Al<sub>3</sub>TaW<sub>3</sub>N<sub>8</sub> (P6<sub>3</sub>/mmc, #194) by r2SCAN meta-GGA → volume of the conventional unit cell (Z = 2) 287.7 Å³, volume per atom 9.590 Å³
NaZn<sub>2</sub>Al<sub>2</sub> (I4/mmm, #139) by DFT-LDA → unit cell volume (10 atoms) 180.8 Å³
HfNi<sub>2</sub>Ru<sub>4</sub>Zn (Amm2, #38) by HSEsol → unit cell volume (16 atoms) 211.9 Å³
SrLaInSeS<sub>3</sub> (Pmc2<sub>1</sub>, #26) by r2SCAN+rVV10 → volume of the unit cell (14 atoms) 358.1 Å³
CoTi<sub>2</sub>Si<sub>2</sub> (C2/m, #12) by PET-OMat-S (machine-learned potential) → unit cell volume 278.7 Å³, number of atoms in the cell 20
K<sub>2</sub>HfF<sub>6</sub> (P4/mnc, #128) by r2SCAN+rVV10 → unit-cell volume 311.6 Å³, number of atoms in the cell 18
AlGaPN (I-4m2, #119) by r2SCAN+rVV10 → unit-cell volume (16 atoms) 205.4 Å³
CaSrZr<sub>2</sub>O<sub>6</sub> (P4/mmm, #123) by DFT (PBEsol) → volume of the conventional unit cell 139.6 Å³, number of formula units Z 1
La<sub>2</sub>YSc (R3m, #160) by r2SCAN meta-GGA → unit cell volume (hexagonal axes) 393.1 Å³, number of formula units Z 3, volume per atom 32.76 Å³
CaAg2In (Fm-3m) by r2SCAN meta-GGA → unit cell volume (16 atoms) 343.5 Å³, volume per atom 21.47 Å³
CaF2-type PtAl<sub>2</sub> by rMS-RPBEl → unit cell volume (Z = 4) 207.8 Å³
Ge<sub>2</sub>SbGaS<sub>5</sub> (P3m1, #156) by rev-vdW-DF2 → volume of the unit cell (Z = 1) 186.6 Å³
SrIr3GaAl2 (P4/nmm) by r2SCAN+rVV10 → unit cell volume 246.1 Å³, number of formula units Z 2, volume per atom 17.58 Å³
Li2NaTaSe2S2 (Fmm2) by PET-MAD-S 1.6 (machine-learned potential) → unit-cell volume 798.8 Å³, number of atoms in the cell 32
K<sub>2</sub>ZnH<sub>4</sub> (Pnma, #62) by r2SCAN meta-GGA → unit cell volume (Z = 4) 453.6 Å³
Y3ErNi4Sb4 (yttrium erbium nickel antimonide) (No. 215) by DFT (PBEsol) → unit cell volume (Z = 1) 246.5 Å³, volume per atom 20.54 Å³
C40 TiSi<sub>2</sub> by r2SCAN meta-GGA → unit cell volume (9 atoms) 125.8 Å³, volume per atom 13.97 Å³
Rh<sub>2</sub>CuGe (Fm-3m, #225) by rev-vdW-DF2 → volume of the conventional unit cell 216.2 Å³, number of atoms in the cell 16
UCuC2 (P4/nmm) by DFT (PBEsol) → unit cell volume (8 atoms) 89.02 Å³
Ta<sub>4</sub>V<sub>5</sub> (I4/mmm, #139) by HSE06 hybrid DFT → cell volume (Z = 2) 276.8 Å³
Co3Cu2Al2 (R3m) by EAM (force field) → cell volume V (hexagonal axes) 267.4 Å³, number of formula units Z 3
Cd<sub>3</sub>HgS<sub>4</sub> (Amm2, #38) by DFT (PBEsol) → conventional cell volume 397.8 Å³, number of formula units Z 2
orthorhombic BaBr<sub>2</sub> by DFT (PBE) → cell volume (Z = 4) 425.6 Å³, volume per atom 35.47 Å³
Mo4AsP3 (Pm) by DFT (PBEsol) → cell volume V 116.7 Å³, number of atoms in the cell 8, volume per atom 14.59 Å³